NaPb2CrCl8 (P2/m) was studied in HSE06, where its maximum absolute local magnetic moment on Cr (atomic-sphere integration) equals 2.77 μB.
Within HSE06, OsNa5O6 (No. 12) is found to have a maximum absolute local magnetic moment on Os (atomic-sphere integration) of 0.42 μB.
CrEuGeO5 (No. 55) was studied in HSE06, where its maximum absolute local magnetic moment on Eu (atomic-sphere integration) equals 5.90 μB and its maximum absolute local magnetic moment on Cr (atomic-sphere integration) equals 2.39 μB.
ZnV2O9P2 (No. 62) was studied in HSE06, where its maximum absolute local magnetic moment on V (atomic-sphere integration) equals 1.56 μB.
TiScNa2S4 (No. 10) was studied in HSE06, where its maximum absolute local magnetic moment on Ti (atomic-sphere integration) equals 0.82 μB.
Within HSE06, Nb4MnO12 (No. 1) is found to have a maximum absolute local magnetic moment on Mn (atomic-sphere integration) of 2.57 μB.
CrTi3V2P6O24 (No. 146) was studied in HSE06, where its maximum absolute local magnetic moment on Cr (atomic-sphere integration) equals 2.42 μB, its maximum absolute local magnetic moment on V (atomic-sphere integration) equals 2.32 μB and its maximum absolute local magnetic moment on Ti (atomic-sphere integration) equals 0.68 μB.
Ag2SiF8 (No. 12) was studied in HSE06, where its maximum absolute local magnetic moment on Ag (atomic-sphere integration) equals 0.61 μB and its maximum absolute local magnetic moment on F (atomic-sphere integration) equals 0.15 μB.
Within HSE06, Fe3Ba5F19 (No. 87) is found to have a maximum absolute local magnetic moment on Fe (atomic-sphere integration) of 4.10 μB.
Within HSE06, Cs2K3NiAs2 (P63/mmc) is found to have a maximum absolute local magnetic moment on Ni (atomic-sphere integration) of 0.92 μB.
Mn5SO12H8 (No. 2) was studied in HSE06, where its maximum absolute local magnetic moment on Mn (atomic-sphere integration) equals 4.27 μB.
Ni2Mg5CuO8 (No. 123) was studied in HSE06, where its maximum absolute local magnetic moment on Ni (atomic-sphere integration) equals 1.68 μB and its maximum absolute local magnetic moment on Cu (atomic-sphere integration) equals 0.74 μB.
Within HSE06, Mo2Ba5O10 (No. 9) is found to have a maximum absolute local magnetic moment on Mo (atomic-sphere integration) of 0.43 μB.
Within HSE06, NbMnLaCaO6 (No. 7) is found to have a maximum absolute local magnetic moment on Mn (atomic-sphere integration) of 4.21 μB.
Within HSE06, ZrMn2Ba3O9 (No. 194) is found to have a maximum absolute local magnetic moment on Mn (atomic-sphere integration) of 2.62 μB.
FeLi2SiO4 (No. 62) was studied in HSE06, where its maximum absolute local magnetic moment on Fe (atomic-sphere integration) equals 3.34 μB.
Ti3N2 (P-3m1) was studied in HSE06, where its maximum absolute local magnetic moment on Ti (atomic-sphere integration) equals 0.48 μB.
RhRb2Cl2F4 (No. 139) was studied in HSE06, where its maximum absolute local magnetic moment on Rh (atomic-sphere integration) equals 0.64 μB.
MnGe2F6 (No. 15) was studied in HSE06, where its maximum absolute local magnetic moment on Mn (atomic-sphere integration) equals 4.26 μB.
Within HSE06, LiFeAsO5H (No. 2) is found to have a maximum absolute local magnetic moment on Fe (atomic-sphere integration) of 4.10 μB.
CsTiGeI6 (C2) was studied in HSE06, where its maximum absolute local magnetic moment on Ti (atomic-sphere integration) equals 0.93 μB.
RhBa4O6 (No. 167) was studied in HSE06, where its maximum absolute local magnetic moment on Rh (atomic-sphere integration) equals 0.59 μB.
Ca3Fe3(AsO4)4 (P21/c) was studied in HSE06, where its maximum absolute local magnetic moment on Fe (atomic-sphere integration) equals 3.43 μB.
NaCu3V4O12 (Im-3) was studied in HSE06, where its maximum absolute local magnetic moment on V (atomic-sphere integration) equals 0.75 μB and its maximum absolute local magnetic moment on Cu (atomic-sphere integration) equals 0.70 μB.
V2Cl3F (No. 12) was studied in HSE06, where its maximum absolute local magnetic moment on V (atomic-sphere integration) equals 2.27 μB.
Within HSE06, Nb2CuO6 (No. 60) is found to have a maximum absolute local magnetic moment on Cu (atomic-sphere integration) of 0.77 μB.
CuKHF6 (No. 1) was studied in HSE06, where its maximum absolute local magnetic moment on Cu (atomic-sphere integration) equals 0.63 μB and its maximum absolute local magnetic moment on F (atomic-sphere integration) equals 0.14 μB.
MnMgSiO5 (No. 2) was studied in HSE06, where its maximum absolute local magnetic moment on Mn (atomic-sphere integration) equals 2.54 μB.
Within HSE06, Mn2CdTl3F9 (No. 164) is found to have a maximum absolute local magnetic moment on Mn (atomic-sphere integration) of 4.26 μB.
NiTeSe4 (C2/m) was studied in HSE06, where its maximum absolute local magnetic moment on Ni (atomic-sphere integration) equals 0.97 μB and its maximum absolute local magnetic moment on Se (atomic-sphere integration) equals 0.13 μB.
SrMg30FeO32 (P4/mmm) was studied in HSE06, where its maximum absolute local magnetic moment on Fe (atomic-sphere integration) equals 3.33 μB.
Os2Ce2Si2C (No. 12) was studied in HSE06, where its maximum absolute local magnetic moment on Ce (atomic-sphere integration) equals 0.94 μB.